First-principles data

[r²SCAN+D3(BJ)] ZrNb2MoS8 [Cm]: volume = 19.7 Å³ per atom
[r²SCAN] Nb2SrCa3O9 [P-3m1]: volume = 15.0 Å³ per atom
[r²SCAN+rVV10] CsCeGeSe4 [P21]: volume = 31.6 Å³ per atom
[r²SCAN+SOC] PtTl2Br4Cl2 [I4/mmm]: volume = 29.2 Å³ per atom
[r²SCAN] Na3SbO(PO4)2 [P212121]: volume = 13.4 Å³ per atom
[r²SCAN] Pt2Fe2V [C2/m]: volume = 13.9 Å³ per atom
[PBEsol] CoHf2P [P21/m]: volume = 15.7 Å³ per atom
[r²SCAN] RhCoTe4 [P21/c]: volume = 22.6 Å³ per atom
[r²SCAN] Cu5NiGe2 [Pbam]: volume = 12.1 Å³ per atom
[rev-vdW-DF2] HfTiZr2O8 [C2]: volume = 13.5 Å³ per atom
[r²SCAN+U] KPuF4 [P4/mmm]: volume = 16.6 Å³ per atom
[r²SCAN] ZnAuAgSiTe4 [I-4]: volume = 29.7 Å³ per atom
[r²SCAN+rVV10] C13H15ClO [P-1]: volume = 9.1 Å³ per atom
[PBEsol] ZrAg2MgSe4 [I-4], (001) biaxial strain, ε = +2.4%: volume = 26.8 Å³ per atom
[r²SCAN] Zn2PdCaSi [Imm2]: volume = 18.0 Å³ per atom
[r²SCAN] WBe3N4 [Pmn21]: volume = 8.9 Å³ per atom